Crystal	Space group	System	Theory	γ [mJ/(mol K²)]
PbNbO3	Pm-3m	on the lattice of PbTiO3	PBEsol+DMFT	5.310